Q: What does PBE0 give for AsGa2N (P-4m2, no. 115) (remark: doubtful: the run may have ended in a false, metastable or unconverged electronic or spin state)?
A: The calculated energy gap is 0.68 eV.

Task: estimate the r²SCAN+rVV10 result for Na2P2O3S3 (P1).
Answer: mean atomic volume 19.2 A^3/atom

Task: estimate the PBE result for tantalum phosphide (TaP) (I41md, no. 109).
Answer: mean atomic volume 15.9 A^3/atom

Q: What does r²SCAN+rVV10 give for Ca2H6Ru (Fm-3m, no. 225)?
A: The calculated minimum vertical gap between the valence and conduction bands is 2.82 eV.